First-principles data

Formula, Space group, Case, Theory, Remark, Result
cubic boron phosphide (110) covered by cubic diiridium phosphide (110), -, -, r2SCAN+rVV10, this method failed a lab check: work of separation, work of separation 2.86 J/m²
SrAl2C2, P-3m1, -, DFT (r2SCAN), -, net moment 0.00 μB per atom
cubic barium magnesium tungstate (110) covered by hexagonal palladium monotelluride (10-10), -, -, r2SCAN+rVV10, this method failed a lab check: work of separation, work of separation 0.55 J/m²
CsCaBiCl6, P312, -, r2SCAN+rVV10, -, electron density of states mass 2.0 m_e; effective density of conduction states at 300 K 6.9e+19 per cm³; distance to the next conduction band 0.28 eV; hole mass 16 m_e; hole density of states mass 13 m_e; effective density of valence states at 300 K 1.2e+21 per cm³
Ta3GeC2, "P63/mmc, No. 194", (20-21) slab, DFT (r2SCAN), -, surface energy 1.91 J/m²
molybdenum(IV) fluoride (MoF4), "P1, No. 1", -, r2SCAN+U+rVV10, -, mean electron mass 11.00 electron masses
MgCd2Se3, Cmc21, -1% biaxial strain in the (001) plane, DFT (r2SCAN), -, lowest optical phonon at the zone centre (negative if imaginary) 37.57 cm⁻¹
tusionite (MnSn(BO3)2), -, -, r2SCAN+U, -, "rms displacement at 298 K (O, c) 0.088 Å; rms displacement at 298 K (O, perpendicular to c) 0.070 Å"
hafnium tungstate (HfW2O8), "P213, No. 198", -, DFT (r2SCAN), -, strongest Raman line 1042 cm-1; strongest Raman line percent of area 22; strongest Raman line efficiency 180 ×10⁻⁹ per cm per sr; total Raman efficiency 820 ×10⁻⁹ per cm per sr; mean electronic permittivity 3.31
La6ScIn5, "P2/m, No. 10", -, DFT (r2SCAN), -, mean Bader basin volume (La) 27.2 Å³; mean Bader basin volume (Sc) 22.0 Å³; mean Bader basin volume (In) 36.3 Å³
Zn7P10, "Fdd2, No. 43", "V_Zn, Wyckoff position 16b at (0.11, 0.29, 0.67), most favourable chemical potential limit for the defect", r2SCAN with HSE06 band edges, further charges may be stable, formation energy with Fermi level in mid gap 1.45 eV
K2TiF6, P-3m1, "(01-11) surface, ending in 2 F over F, from the bulk band edges", DFT (r2SCAN), -, surface electron affinity 3.95 eV
Ir5RhAl6, Cmmm, "(010) surface, 12.7 Å film", PBEsol+DMFT, -, largest lasting moment of a d shell in the paramagnet 0.062 μB; largest instantaneous moment of a d shell 1.115 μB; mass enhancement of the quasiparticles 1.015
MoCrSi4, "P4/mmm, No. 123", -, DFT (r2SCAN), "metallic, and in good metals electrons carry most of the heat", bulk over shear modulus 1.12; longitudinal sound speed 9.06 km/s; transverse sound speed 5.78 km/s; mean sound speed 6.35 km/s; Debye temperature 814 K; minimum lattice thermal conductivity 2.1 W/(m K)
BaRh2Ge2, "I4/mmm, No. 139", -, DFT (r2SCAN), -, mean on site force constant (Ba) 61 N/m; mean on site force constant (Rh) 193 N/m; mean on site force constant (Ge) 166 N/m
LaMnFeSi2, "I-4m2, No. 119", -, hybrid DFT (HSE06), -, computed band gap 0.00 eV
Pnma SrTa2O6(001) on F-43m InAs(110), -, -, r2SCAN+rVV10, -, work of separation 0.478 J/m²; shortest distance across 2.32 Å; interface dipole -0.414 eV
Sr2Pd6CuGe, "C2/m, No. 12", -, DFT (r2SCAN), -, field gradient Vzz (Sr) 0.66 ×10²¹ V/m²; field gradient's asymmetry (Sr) 0.23; quadrupole coupling size (Sr) 4.87 MHz; highest NQR line (Sr) 0.807 MHz; field gradient Vzz (Cu) -4.19 ×10²¹ V/m²; field gradient's asymmetry (Cu) 0.31
RuIr2Ga3, "Cmmm, No. 65", -, DFT (r2SCAN), -, reflectance (450 nm) 43 %; reflectance (550 nm) 43 %; reflectance (633 nm) 44 %; reflectance (650 nm) 44 %
NbMoB2, "Pmc21, No. 26", -, DFT-PBEsol, -, bulk modulus 302 GPa
Cu16Al15AsTe16S16, P1, no spin, B3LYP, -, computed band gap 2.28 eV
CuGaSiSe4, I-4, -, DFT (r2SCAN), -, mean electron mass 0.24 electron masses
MnCu2, "I4/mmm, No. 139", -, OFR2, -, density 8.26 g/cm³; states at Fermi level 0.29 per eV per atom
Ta3Al2, "P4132, No. 213", -, DFT (r2SCAN), -, shear modulus 108 GPa; Young's modulus 271 GPa; Poisson ratio 0.25; density 11.8 g/cm³; hydrostatic bulk modulus 183 GPa; universal anisotropy index 0.04
ZrGeO4, I41/a, interstitial H, DD-RSH-CAM, -, transition level above valence band (+1/-1) 5.29 eV; transition level below conduction band (+1/-1) 1.68 eV
Ba2CuO2Se, P4/mmm, -, DFT (r2SCAN), -, shear modulus 39.9 GPa; Young's modulus 100 GPa; Poisson ratio 0.26; density 6.18 g/cm³; hydrostatic bulk modulus 67.3 GPa; universal anisotropy index 0.33
Mn5Rh6Al, "Immm, No. 71", -, DFT (r2SCAN), -, volume 13.9 Å³ per atom
MnAlBO4, Pnma, -, r2SCAN+U, -, volume 9.3 Å³ per atom
Sr2Bi2O7, "Imma, No. 74", at a temperature of 300 K, DFT (r2SCAN), -, frequency below which heat is carried in 100 nm grains (50%) 57 cm-1; frequency below which heat is carried in 100 nm grains (90%) 314 cm-1
Y4Co3In16, "P4/mmm, No. 123", -, DFT (r2SCAN), -, net moment 0.00 μB per atom
C14H18Cl2N2Pt, P21/c, -, r2SCAN + spin-orbit coupling, -, valence spin splitting 0.00 meV; valence spin splitting coefficient α 0.00 eV Å; conduction spin splitting 0.00 meV; conduction spin splitting coefficient α 0.00 eV Å
Al6Si5, "R-3c, No. 167", under biaxial strain of -1.6% in the (0001) plane, DFT-PBEsol, -, lowest optical phonon at the zone centre (negative if imaginary) 54.88 cm⁻¹